r2SCAN+U run on Li6Mn2O7 in P-1 finished: formation enthalpy = -2.13 eV per atom
SevenNet-l3i5 (machine-learned potential) run on MgLu3Y2 in P4/mmm, fixed MgLa3Y2 cell finished: softest optical mode frequency at q = 0 (negative if unstable) = 29.45 1/cm
r2SCAN+rVV10 run on BaSrPd2As2 in P-3m1 finished: λ_dip (reflectance) = 530 nm, minimum reflectance of the dip = 32 %
r2SCAN meta-GGA run on Ca3Hf2ZrN6 in C2/m, at 300 K finished: κ_lat (a axis) = 11 W/(m K), lattice thermal conductivity along [010] = 10 W/(m K), lattice thermal conductivity along [001] = 7.7 W/(m K)
r2SCAN meta-GGA run on LaZnIn in P6_3/mmc finished: energy span of the magnon dispersion = 165 meV
HSE06 hybrid DFT run on MgSi0.25Ge0.75As2 in I-42d, random alloy finished: theoretical Eg = 1.70 eV
r2SCAN meta-GGA run on Ti2.3Sc0.7InN in Pm-3m, random alloy finished: ΔH_mix = 21.6 meV/atom, ΔH_mix/[x(1 − x)] = 0.202 eV per shared site, crystallographic density Dx = 5.84 g cm⁻³, departure of the cell volume from Vegard's law (positive if larger) = -0.1 %
PBEsol+DMFT run on Ta2MnPt9 in P4/mmm, fixed Zr2MnPt9 cell finished: largest screened d-shell local moment in the paramagnetic phase = 4.162 Bohr magnetons, largest instantaneous d-shell moment m_inst = 4.232 Bohr magnetons
r2SCAN+U run on CoFeRhO4 in P4_122 finished: energy above the ground-state hull = 0.0 meV/atom, crystallographic density Dx = 6.14 g cm⁻³
r2SCAN with HSE06 band edges run on Sr4Bi2O9 in P2_1/c, O_i center (remark: further charges may be stable) finished: number of unpaired electrons (q = +1) = 1, number of unpaired electrons (q = 0) = 0.00, number of unpaired electrons (q = -2) = 0.00
HSE06 hybrid DFT run on CrNbO4 (chromium niobate) in I4_1md finished: max. abs. magnetic moment per Cr atom (within atomic spheres) = 2.44 Bohr magnetons
r2SCAN shifted to the HSE06 gap run on AgRuO4 in P-1 finished: static refractive index n(0) = 3.67, ion-clamped dielectric constant = 13.5, RI at 589 nm = 2.74, double refraction at long wavelengths = 1.075, refractive-index anisotropy at 589 nm = 1.837, direct-transition absorption onset at α = 1 × 10⁴ cm⁻¹ = 1.31 eV